Simulation summary

Y$_6$NiSn$_2$ in P$\bar{6}$2m, neutral yttrium-site vacancy ($\mathrm{V_{Y}}$) (14-fold site), 27-atom cell by PBEsol → largest atomic shift in the host crystal 0.388 Å